Calculated properties

With r2SCAN+D3(BJ), we obtain for MoZrPdSe₆ (space group Cm, No. 8) a volume of the unit cell (18 atoms) of 395.0 Å³ and a volume per atom of 21.95 Å³.
With r2SCAN, we obtain for SrCa5Pd6 (space group Immm) a volume of the unit cell (24 atoms) of 532.1 Å³.
Calculations on Al₃₅O₃N₃₃ (space group P3m1, No. 156) with r2SCAN yield a volume of the unit cell (71 atoms) of 746.9 Å³.
With PBEsol, we obtain for Cu₄W (space group R3̄m, No. 166) a volume of the unit cell (hexagonal axes, 15 atoms) of 188.2 Å³.